Simulation summary

With PET-OMAD-S (machine-learned potential), we obtain for Rh<sub>2</sub>TaMg (space group P4/mmm) a lowest ω<sub>opt</sub>(Γ) (< 0 if imaginary) of 119.8 cm^-1.
With PBEsol, we obtain for SbAlPAs (space group R3m) a lowest ω<sub>opt</sub>(Γ) (< 0 if imaginary) of -36.80 cm^-1.
With optPBE-vdW, we obtain for tin tetrahydride (space group C2/c) (external pressure of 3 GPa) a lowest ω<sub>opt</sub>(Γ) (< 0 if imaginary) of 46.53 cm^-1.
Calculations on Cu$_{2}$CdTiS$_{2}$Se$_{2}$ (space group Fmm2, #42) with SevenNet-l3i5 (machine-learned potential) yield a lowest ω<sub>opt</sub>(Γ) (< 0 if imaginary) of 45.44 cm^-1.
Calculations on Sn<sub>3</sub>TiS<sub>3</sub>Se<sub>5</sub> (space group P3m1) with rVV10 yield a lowest ω<sub>opt</sub>(Γ) (< 0 if imaginary) of -43.29 cm^-1.
Calculations on Ag<sub>3</sub>YGe (space group P4mm) with PET-MAD-S 1.6 (machine-learned potential) yield a lowest ω<sub>opt</sub>(Γ) (< 0 if imaginary) of 88.05 cm^-1.
Calculations on ordered MgS<sub>0.5</sub>Se<sub>0.25</sub>Te<sub>0.25</sub> (space group P3m1) (-2% isotropic strain within the (0001) plane) with PBEsol yield a lowest ω<sub>opt</sub>(Γ) (< 0 if imaginary) of 31.24 cm^-1.
Calculations on yttrium hypocarbide electride (space group R-3m) (+1.6% isotropic strain within the (0001) plane) with HSE06 yield a lowest ω<sub>opt</sub>(Γ) (< 0 if imaginary) of 124.3 cm^-1.
Calculations on CsLiHfF6 (space group P312) with PBEsol yield a lowest ω<sub>opt</sub>(Γ) (< 0 if imaginary) of 44.88 cm^-1, an average ε<sub>∞</sub> of 2.050, a long-wavelength index of refraction (isotropic average) of 1.432 and a double refraction (n<sub>e</sub> − n<sub>o</sub>) of 0.000.
Calculations on CuSr<sub>2</sub>F<sub>8</sub> (space group C2/m) with SevenNet-0 (machine-learned potential) yield a lowest ω<sub>opt</sub>(Γ) (< 0 if imaginary) of 33.89 cm^-1.
Calculations on ordered In<sub>0.2</sub>Al<sub>0.8</sub>Sb (space group I-4m2) (-1.6% isotropic strain within the (001) plane) with r²SCAN yield a lowest ω<sub>opt</sub>(Γ) (< 0 if imaginary) of 41.78 cm^-1, an average ε<sub>∞</sub> of 10.82 and a long-wavelength index of refraction (isotropic average) of 3.289.
With SevenNet-0 (machine-learned potential), we obtain for WLu<sub>6</sub>S<sub>12</sub> (space group R-3) a lowest ω<sub>opt</sub>(Γ) (< 0 if imaginary) of 53.84 cm^-1.
With PBEsol, we obtain for InHg<sub>2</sub>AgSe<sub>3</sub>S (space group Cm) a lowest ω<sub>opt</sub>(Γ) (< 0 if imaginary) of 24.51 cm^-1.
Calculations on CdAgCsO<sub>2</sub> (space group C2/m) with HSE06 yield a lowest ω<sub>opt</sub>(Γ) (< 0 if imaginary) of 17.42 cm^-1.
With PET-OMAD-S (machine-learned potential), we obtain for Hf5BN4 (space group I4/m) a lowest ω<sub>opt</sub>(Γ) (< 0 if imaginary) of 128.0 cm^-1.
Calculations on Zn<sub>2</sub>Cu<sub>2</sub>Ca<sub>3</sub>P<sub>4</sub> (space group P-3m1) (-4.5% uniaxial strain parallel to [0001]) with PET-MAD-S 1.6 (machine-learned potential) yield a lowest ω<sub>opt</sub>(Γ) (< 0 if imaginary) of 61.17 cm^-1.